Simulation summary

C44H32 in P-1, #2 by HSE06 → calculated minimum direct band gap 1.50 eV, calculated Eg (with SOC) 1.48 eV
Cu2 Li1 Se4 Ta1(001) surface in P-42m, #111 by r2SCAN → surface formation energy 0.3 J m-2
Ca1 Rh3 Si7 in R-3c, #167 by r2SCAN → shortest Rh–Si bond length 2.43 Å, shortest Ca–Rh bond length 3.07 Å
bismoclite (bismuth oxychloride), missing oxygen atom (V_{O}) by HSE06 → (+2/0) level relative to the valence band maximum 2.50 eV, (+2/0) level's depth below the conduction band minimum 1.08 eV